Simulation summary

1. NaLi3BaB6O12(01-12) surface (R-3, No. 148), O-terminated, with B beneath, from the bulk band edges: HSE06 hybrid DFT surface ionization energy 6.80 eV